Computed values

Cr<sub>2</sub>PtO<sub>8</sub> (space group P-3); r2SCAN+rVV10; E<sub>exf</sub> 18.9 meV/Å²